DFT results

CaLa₂Sc₂In₅ (P4/mbm) was studied in r²SCAN, where its principal EFG component Vzz at the Ca site equals -0.76 ×10²¹ V/m², its ηQ(Ca) equals 0.00, its absolute value of eQV_zz/h at the calcium nucleus equals 0.751 MHz, its highest pure quadrupole resonance frequency of calcium equals 0.161 MHz, its principal EFG component Vzz at the La site equals 9.78 ×10²¹ V/m² and its ηQ(La) equals 0.43.